DFT results

CuMnFeTe4 in P4122 | r2SCAN meta-GGA | density of states at the Fermi energy including spin-orbit interaction: 0.45 per eV per atom
PdPt4Au4 in I4/mmm | r2SCAN meta-GGA | density of states at the Fermi energy including spin-orbit interaction: 0.79 per eV per atom
NbFe2Pt in P4/mmm | r2SCAN meta-GGA | density of states at the Fermi energy including spin-orbit interaction: 0.50 per eV per atom | cohesive energy with SOC: 5.37 eV atom⁻¹
CrAg2Au8 in P-1 | r2SCAN meta-GGA | density of states at the Fermi energy including spin-orbit interaction: 0.30 per eV per atom
TaNi12Sn3 in P4/mmm | r2SCAN meta-GGA | density of states at the Fermi energy including spin-orbit interaction: 0.22 per eV per atom
TaRhPt2 in P4/mmm | r2SCAN meta-GGA | density of states at the Fermi energy including spin-orbit interaction: 0.22 per eV per atom | cohesive energy with SOC: 6.48 eV atom⁻¹
AuZn6Ga12 in R-3 | r2SCAN meta-GGA | density of states at the Fermi energy including spin-orbit interaction: 0.27 per eV per atom
ScHf3Zr3 in P63/m | r2SCAN meta-GGA | density of states at the Fermi energy including spin-orbit interaction: 0.63 per eV per atom | cohesive energy with SOC: 5.56 eV atom⁻¹
CaLa2Au3 in Cmmm | r2SCAN meta-GGA | density of states at the Fermi energy including spin-orbit interaction: 0.70 per eV per atom
ScHfAg in Cmcm | r2SCAN meta-GGA | density of states at the Fermi energy including spin-orbit interaction: 0.81 per eV per atom
HfNbMo in Imma | r2SCAN meta-GGA | density of states at the Fermi energy including spin-orbit interaction: 0.93 per eV per atom
CeThPt6 in P4/mmm | r2SCAN meta-GGA | density of states at the Fermi energy including spin-orbit interaction: 0.63 per eV per atom
Pd4Au5In in P-1 | r2SCAN meta-GGA | density of states at the Fermi energy including spin-orbit interaction: 0.27 per eV per atom
Hf3Zr4Co2 in C2/m | r2SCAN meta-GGA | density of states at the Fermi energy including spin-orbit interaction: 0.95 per eV per atom | cohesive energy with SOC: 5.58 eV atom⁻¹
CaBi4Cu3O12 in Im-3 | r2SCAN meta-GGA | density of states at the Fermi energy including spin-orbit interaction: 0.11 per eV per atom
Ba2PdAu in P4/mmm | r2SCAN meta-GGA | density of states at the Fermi energy including spin-orbit interaction: 0.47 per eV per atom